First-principles data

BaSr₃Cu₂Co₂O₁₂ (Cmm2) by r2SCAN+U => volume per atom 12 Å3/atom
Cd6SeTe3S2 (C2) by GGA-PBEsol => electronic DOS in a window of about ±0.4 eV centered on the Fermi energy 0.214 states/eV per atom